DFT results

formula	symmetry	case	method	remark	result
P4/mmm FeNi(100) on Fm-3m MgS(100), fit 2	-	-	r2SCAN+rVV10	-	shortest interfacial contact distance 2.20 Å; interface dipole 0.970 eV
Hf2NiPd3	P4mm	-	r2SCAN meta-GGA	-	position of the reflectivity dip 500 nm; reflectivity at the dip wavelength 37 %
Cd(OH)F	Pnma	start: r²SCAN	GW (G0W0@r2SCAN)	-	computed electronic band gap 4.8 eV
Cs7KTl4Mn4Br8Cl16	C2	-	HSE06 hybrid DFT	-	average altermagnetic splitting ⟨ΔE⟩ from HSE06 0.158 eV
Li3MoCl6	P-31c	-	r2SCAN+U	-	electron effective mass 5.70 m₀
Pd5AuAl	P4/mmm	-	r2SCAN meta-GGA	-	DOS at the Fermi level (SOC included) 0.45 per eV per atom
rhombohedral LaAuCu2 intermetallic	R3m	-	DFT (PBEsol)	-	DOS within ~0.2 eV of E_F 0.624 states/eV per atom; mean Fermi velocity ⟨v_F⟩ 4.423 10⁵ m/s; G_VRH 30.16 GPa; polycrystalline Young's modulus (Hill) 81.49 GPa; stiffness matrix element C11 148.2 GPa; stiffness matrix element C12 71.96 GPa
monoclinic ordered InTe0.5Se0.5	Cm	+1% strain applied along the [010] axis	HSE06+D3	-	unit-cell edge length a 11.65 Å; b-axis lattice constant 4.263 Å; c-axis lattice parameter 5.313 Å; density 5.782 g/cm³; mean nearest-neighbour (NN) spacing 2.726 Å; minimum first-shell distance around In 2.681 Å
TaCo5Ga4	P4/mmm	-	r2SCAN meta-GGA	-	shear modulus 92.7 GPa; Young modulus 236 GPa; transverse contraction ratio 0.28; density 10.2 g/cm³; bulk modulus −V(∂P/∂V) 175 GPa; universal anisotropic index 0.46
Y4RuIr	P21/c	193Ir Mössbauer spectrum	r2SCAN meta-GGA	-	δ_IS (Ir, rel. to Ir metal) 3.09 mm/s
trigonal C3HBN	P-3m1	-	r2SCAN+rVV10	-	V/N 7 Å^3/atom
hexagonal Pd3Au2In3 intermetallic	P6_3/mcm	-	r2SCAN meta-GGA	-	optical absorption per unit volume of a small spherical particle in water between 400 and 700 nm 25 μm²/μm³; optical absorption per unit volume of a small spherical particle in water between 700 and 1350 nm 3.7 μm²/μm³
tetragonal NiPdAl2 intermetallic	P4/mmm	-	r2SCAN meta-GGA	-	average QTAIM charge of Ni -1.40 e; average QTAIM charge of Pd -2.20 e; average QTAIM charge of Al 1.80 e
monoclinic C17H20ClN	P2_1	-	r2SCAN+rVV10	-	distance to the convex hull 172 meV per atom; E_coh 4.78 eV per atom; density 1.24 g/cm³
tetragonal Ba2Sr4PbFe4O10Br6	P-4m2	carriers: holes	HSE06 hybrid DFT	or more, without spin-orbit coupling	m_h* in the heaviest direction (HSE06) 50 m₀
tetragonal BaCa2MgRh intermetallic	P4/mmm	-	r2SCAN meta-GGA	-	Ba 5p orbital occupancy per atom 6.0; barium 5p band centre (filled states only, Fermi level at zero) -14.60 eV; Rh 4d orbital occupancy per atom 9.1; rhodium 4d band centre (filled states only, Fermi level at zero) -1.89 eV